DFT results

According to r²SCAN, LiYSiO4 (P21/c) has an electron m* at 29° relative to [101] of 0.55 m_e, an electron effective mass along the b axis of 0.61 m_e and an electron m* at 10° relative to [10−1] of 0.80 m_e.

At the HSE06 level, a Hg vacancy (V_{Hg}) in Hg2 Te3 Zn1 (Cc, No. 9) (site 4a at 0 0.08 0) shows a (2-/0) thermodynamic transition level above the valence band edge of 0.21 eV and a (2-/0) thermodynamic transition level below the conduction band edge of 0.45 eV.

According to r²SCAN, TiTa4Nb5 (P4/mmm) has a calculated band gap in the presence of spin-orbit coupling of 0.00 eV.

According to r2SCAN+rVV10, ReCO₄N₃H₆ (P-1, No. 2) has an energy separation between the two highest valence bands of 0.00 eV.

At the r²SCAN level, Co1 Nb2 Pd1 (P4/mmm, No. 123) shows a resistivity–mean free path product along the worst axis of 11.8 ×10⁻¹⁶ Ω m².

At the r2SCAN+rVV10 level, Cl3 Cs1 Rb1 Tl1 (P2₁/m, No. 11) shows an enthalpy of formation of -1.90 eV per atom.

According to GGA-PBEsol, rhombohedral europium oxyfluoride has a net magnetic moment μ of 2.00 Bohr magnetons per atom.

According to derived from Berry phases for the Born charges (r2SCAN+U), Ge1 O9 V3 (Cc, No. 9) has a max. principal BEC of V of 5.83 e.

According to GGA-PBEsol, Cd2 S4 Se1 Zn3 (R3m, No. 160) (remark: doubtful) has an orientationally averaged electronic relative permittivity εr,∞ of 6.481, an orientation-averaged phonon thermal conductivity at 300 K of 6.910 W/(m·K), a 300 K lattice thermal conductivity (LTC) transverse to the c axis of 7.805 W/(m·K), a c-axis lattice thermal conductivity at 300 K of 5.120 W/(m·K), a κl,avg (300 K, no isotope scattering) of 7.096 W/(m·K) and a long-wavelength refractive index n∞ averaged over polarisation directions of 2.546.

According to r²SCAN, Be1 S2 Zn1 (I-42d, No. 122) (at 600 K) has an intragrain lattice thermal conductivity along a for a grain size of 100 nm of 4.4 W/(m·K), a grain-interior phonon thermal conductivity parallel to b at 100 nm grain size of 4.4 W/(m·K) and a phonon thermal conductivity in the c direction inside one 100 nm grain of 4.1 W/(m·K).

At the r2SCANh level, Ca1 O2 V1 (R-3m, No. 166) shows a maximum on-site magnetic moment of 2.20 Bohr magnetons, a μ0M of 0.00 T and an E(lowest non-FM order) − E(FM) of -138 meV per magnetic atom.

According to DD-RSH-CAM, a H interstitial (Hᵢ) in wollastonite-1A (calcium metasilicate) has a (1-/1+) thermodynamic transition level above the valence band edge of 6.35 eV and a (1-/1+) thermodynamic transition level below the conduction band edge of 2.70 eV.

According to r²SCAN, Ag4 Ba2 Ga3 Ge1 (P-4m2, No. 115) has a C11 of 90.9 GPa, a C13 of 50.8 GPa, a C33 of 64.3 GPa and a C66 of 9.1 GPa.

At the r²SCAN level, Co1 Ge2 Rh1 Sr1 (I-4m2, No. 119) shows a C11 of 171 GPa, a C12 of 50.3 GPa, a C13 of 52.4 GPa, a C33 of 91.3 GPa, a C44 of 65.5 GPa and a C66 of 72.1 GPa.

According to r2SCAN+SOC, Co5 Ni2 Pt1 (Pmmn, No. 59) has a Ni orbital moment for magnetization along the a axis of 0.039 Bohr magnetons.

At the r2SCAN+SOC level, Co1 K3 N6 O12 (Fm-3, No. 202) shows a valence-band spin-splitting energy of 0.00 meV, a linear spin-splitting coefficient for holes of 0.00 eV Å, an energy separation of the spin-split conduction bands of 0.00 meV and a conduction-band spin-splitting coefficient α of 0.00 eV Å.

According to r²SCAN, N1 Pt1 Ta1 V2 (P4/mmm, No. 123) has a Ta-5d N(EF) per eV per Ta atom of 0.37, a V-3d N(EF) per eV per V atom of 0.50, a Pt-5d N(EF) per eV per Pt atom of 0.19 and a N-2p N(EF) per eV per N atom of 0.054.

According to r²SCAN, U2Co21B6 (Fm-3m) (remark: metallic, and in good metals electrons carry most of the heat) has a K/G of 2.68, a vl of 5.92 km s⁻¹, a S-wave velocity VS of 2.96 km s⁻¹, a mean sound speed of 3.32 km s⁻¹, a Debye characteristic temperature of 456 K and a minimum lattice thermal conductivity of 1.4 W/(m·K).

At the r²SCAN level, La2Ni6AlSi (C2/m) shows a density of states at the Fermi level of 0.65 per eV per atom.

According to revTPSS, Ag1 Ru7 (Fm-3m, No. 225) (on the lattice of AgAl7) has a calculated band-gap energy of 0.00 eV.

According to r2SCAN+rVV10, C₃H₁₀Br₃NSn (P2₁, No. 4) has an average QTAIM charge of N of -1.08 e, an average QTAIM charge of H of 0.11 e, an average QTAIM charge of Sn of 1.12 e, an average QTAIM charge of C of 0.24 e and an average QTAIM charge of Br of -0.63 e.

At the r2SCAN+rVV10 level, K2 Sb2 Se3 Te1 (P1, No. 1) shows a Te-site Vzz of 43.4 ×10²¹ V/m² and a quadrupole asymmetry parameter for tellurium of 0.95.

According to r²SCAN, Ag6 Mg1 Y5 (Immm, No. 71) has a C11 of 104 GPa, a C12 of 54.1 GPa, a C13 of 45.2 GPa, a C22 of 91.4 GPa, a C23 of 56.2 GPa and a C33 of 103 GPa.

According to r²SCAN, O1 Zr2 (P-31m, No. 162) has a phonon-limited resistivity along the most conductive direction at 300 K of 26.88 μΩ·cm, a resistivity anisotropy ρ_max/ρ_min of 2.59, a ρph(77 K) from Ziman's formula with r2SCAN of 5.94 μΩ·cm, a temperature coefficient of the phonon-limited resistivity at 300 K in r2SCAN of 0.381 % per K, a τ_Drude (300 K, r2SCAN) of 16.7 fs and a r2SCAN plasma frequency of 2.54 eV.

According to HSE06+SOC, free carriers (electrons) in lanthanum disilicate (C2/m, No. 12) has a thermoelectric power at 300 K and a carrier density of 1e+19 cm⁻³ of -231 μV K⁻¹, a thermoelectric power at 300 K and a carrier density of 1e+20 cm⁻³ of -82 μV K⁻¹ and a thermoelectric power at 300 K and a carrier density of 1e+21 cm⁻³ of -54 μV K⁻¹.

At the r2SCAN+U+rVV10 level, the Cl3 K1 Ti1(01-1) surface (P1, No. 1) (K₃Cl₃-terminated, with Cl beneath, from the bulk band edges) shows a CBM depth below vacuum of 1.91 eV.

According to r²SCAN, NaClO₄·H₂O (C2/c, No. 15) has a specific heat at constant volume at 298 K of 0.988 J g⁻¹ K⁻¹.

At the r2SCAN+rVV10 level, Ag2 Cl9 K3 Sn1 (P-3m1, No. 164) shows an average QTAIM charge of K of 0.90 e, an average QTAIM charge of Ag of 0.67 e, an average QTAIM charge of Sn of 2.03 e and an average QTAIM charge of Cl of -0.67 e.

At the r2SCAN+U level, Sr4Ti3MoO12 (C2/m) shows a largest local spin moment inside an integration sphere of 1.00 Bohr magnetons.

At the r²SCAN level, Ge1 Mn1 Pt6 (P4/mmm, No. 123) shows a Mn-site Vzz of 0.13 ×10²¹ V/m², a quadrupole asymmetry parameter for manganese of 0.90, a modulus of the manganese nuclear quadrupole coupling e²Qq/h of 1.06 MHz, a highest pure quadrupole resonance frequency of manganese of 0.285 MHz, a Ge-site Vzz of 0.13 ×10²¹ V/m² and a quadrupole asymmetry parameter for germanium of 0.28.

According to r²SCAN, Li8 Np1 O6 (R-3, No. 148) has a μ0M of 0.24 T.

At the r2SCANh level, F6 In2 Mn1 (P-1, No. 2) (remark: the magnetic order is undecided) shows a maximum on-site magnetic moment of 4.15 Bohr magnetons, a μ0M of 0.00 T and an E(lowest non-FM order) − E(FM) of -1 meV per magnetic atom.